First-principles data

| Compound | Symmetry | Method | Frequency of the lowest-lying optic mode at the Brillouin-zone centre (r²SCAN, imaginary taken as negative) [cm^-1] | Maximum Γ-point phonon frequency ω_max (r²SCAN, no non-analytic term correction) [cm^-1] | Softest cell-doubling zone-boundary phonon in r2SCAN (imaginary frequencies given as negative) [cm^-1] | r2SCAN most negative phonon frequency (0 if no imaginary modes) [cm^-1] | Highest frequency in the r²SCAN phonon dispersion [cm^-1] |
|---|---|---|---|---|---|---|---|
| NaTaN2 | #166 | r2SCAN, harmonic | -54 | 679 | -55 | -55 | 719 |